- orthorhombic LuHf2Pt3SnGeBi (C2221): r²SCAN density ρ 13.00 g/cm3, energy relative to competing phases 44 meV atom⁻¹, cohesive energy of the solid 5.88 eV/atom
- triclinic ordered Sb2Se2.625S0.375 (P-1): r2SCAN with independent particles and HSE06's gap, where absorption reaches 1 per μm threshold energy hν for an absorption coefficient of 1 per micron 1.49 eV